compound, symmetry, system, theory, remark, result, experiment
Li2CdGeS4, I-42m, -, B1WC, -, "theoretical direct gap E_g,dir 3.325 eV", "Li2CdGeS4 (Pmn21): optical gap = 3.15 eV (powder, direct, diffuse reflectance)"
Ba3Sn2, P43212, "Ba vacancy, site 4a at 0.18 0.18 0, in the growth that favours it most", r²SCAN with HSE06 band edges, -, defect formation energy of the 0 charge state for E_F at the valence band edge 1.61 eV; defect formation energy of the -1 charge state for E_F at the valence band edge 1.66 eV; defect formation energy of the -2 charge state for E_F at the valence band edge 1.81 eV, -
ScFeGa5, P4/mmm, -, DFT (r2SCAN), -, Sc 3d projected DOS at the Fermi level (states/eV per Sc atom) 0.37; Fe 3d projected DOS at the Fermi level (states/eV per Fe atom) 0.53; Ga 4s projected DOS at the Fermi level (states/eV per Ga atom) 0.024; Ga 4p projected DOS at the Fermi level (states/eV per Ga atom) 0.14, -
RbZn2(HPO4)(PO4), P-1, -, DFT (r2SCAN), -, rms displacement of O along the a axis at 298 K 0.146 angstrom; square root of the b-axis mean-square displacement of O at 298 K 0.141 angstrom; rms vibrational amplitude of oxygen in the c direction at 298 K 0.139 angstrom, -
SrZnSi, P63/mmc, electrons, HSE06 + SOC, -, Seebeck coefficient at 900 K and a carrier concentration of 1e+20 cm⁻³ -11 μV/K; Seebeck coefficient at 900 K and a carrier concentration of 1e+21 cm⁻³ -64 μV/K, -
(001) C16H36Ag2N4O5 surface, C2, "top layer H, then H, CH, CH (out of CH2) and H", r²SCAN+rVV10, -, outward shift δz of outer H atoms with respect to mid-slab -0.01 angstrom, -
MnPd6Ag, P4/mmm, -, DFT (r2SCAN), -, maximum local spin magnetic moment μ_spin within a sphere 4.18 Bohr magnetons, -
PtNi7B4, Cmm2, -, DFT-PBEsol, -, K_0 280 GPa, -
Sr5Sb2OS, P4/mmm, -, r²SCAN+rVV10, -, density of states effective mass for electrons 0.34 m_0; effective DOS N_c (T = 300 K) 4.9e+18 cm^-3; splitting between the lowest and second-lowest conduction bands 0.20 eV; effective mass of holes 0.35 m_0; hole DOS effective mass 0.91 m_0; effective density of states for holes at T = 300 K 2.2e+19 cm^-3, -
NaHgIF2, P21/m, -, hybrid DFT (HSE06), -, theoretical E_gap 2.8 eV, -
FrNa2TaSe4, I-42m, -, r²SCAN+rVV10, -, avg. Bader charge (Fr) 0.79 e; avg. Bader charge (Na) 0.86 e; avg. Bader charge (Ta) 1.89 e; avg. Bader charge (Se) -1.10 e, -
PdAgZn4, F-43m, -, DFT (r2SCAN), -, plasma frequency 6.46 eV; rms band velocity at the Fermi level 8.51 ×10⁵ m/s; ρλ 10.5 ×10⁻¹⁶ Ω m², -
HfNi4Al3, P4/mmm, -, DFT (r2SCAN), -, V_zz at the Hf nucleus -5.94 ×10²¹ V/m²; hafnium electric field gradient (EFG) asymmetry parameter 0.00; Hf quadrupolar coupling constant C_Q (absolute value) 484 MHz; maximum hafnium nuclear quadrupole resonance (NQR) frequency 104 MHz; V_zz at the Ni nucleus 0.89 ×10²¹ V/m²; nickel electric field gradient (EFG) asymmetry parameter 0.12, -
(10-10) HfMo2N3 surface, P6_322, 4.3 Å film, DFT (r2SCAN), -, work function Φ 3.4 eV, -
La2MgAg4Zn3, P-4m2, -, DFT (r2SCAN), -, unscreened Drude ħω_p 4.96 eV; smallest principal value of unscreened ħω_p 4.71 eV; lowest plasmon frequency 10.24 eV; plasmonic figure of merit −ε′/ε″ at 633 nm 0.91; fraction of incident sunlight absorbed by an opaque specimen 29 %; luminous transmittance of a 10 nm thick film 39 %, -
ScZr5Zn4, P4/mmm, -, DFT (r2SCAN), -, nearest-neighbour bond length d(Zr–Zn) 2.87 angstrom; nearest-neighbour bond length d(Sc–Zr) 3.21 angstrom, -
MgHfAu2, P4/mmm, -, DFT (r2SCAN), -, avg. Bader charge (Mg) 1.60 e; avg. Bader charge (Hf) 1.63 e; avg. Bader charge (Au) -1.62 e, -
Y5GaTe4, I4/m, -, r²SCAN+rVV10, -, G 37.5 GPa; Young's modulus E 94.1 GPa; Poisson's ratio (μ) 0.25; ρ_calc 5.97 g/cc; K 63.7 GPa; universal elastic anisotropy (A_U) 1.3, -
YScAg2, P4/mmm, -, DFT (r2SCAN), -, V_zz at the Y nucleus -3.02 ×10²¹ V/m²; yttrium electric field gradient (EFG) asymmetry parameter 0.00; V_zz at the Sc nucleus 0.94 ×10²¹ V/m²; scandium electric field gradient (EFG) asymmetry parameter 0.00; Sc quadrupolar coupling constant C_Q (absolute value) 5.03 MHz; maximum scandium nuclear quadrupole resonance (NQR) frequency 1.08 MHz, -
TiNi5Cu2, I4/mmm, -0.8% biaxial strain in the (001) plane, DFT-PBEsol, "doubtful: the average over energy may be far from the value at the Fermi level itself, and can even change the other way", DOS within ~0.2 eV of E_F 0.716 states/eV per atom, -
HgNi2F6, P-31m, -, r²SCAN+U, -, maximum local spin magnetic moment μ_spin within a sphere 1.75 Bohr magnetons, -
CuIn2PSe2, I-4m2, at 8 GPa, DFT-PBEsol, -, mean atomic volume 22 Å^3/atom, -
Ti8PdSi2Sb4, I-42m, -, DFT (r2SCAN), -, elastic constant C11 206 GPa; elastic constant C12 85.6 GPa; elastic constant C13 64.2 GPa; elastic constant C33 217 GPa; elastic constant C44 53.7 GPa; elastic constant C66 60.0 GPa, -
Rb2CuAs, Cmcm, -, hybrid DFT (HSE06), -, theoretical E_gap 1.8 eV, -